Compound  Symmetry  Functional  Average volume per atom [Å³/atom]
Be2SeTe  I-42d  vdW-DF-cx  19.7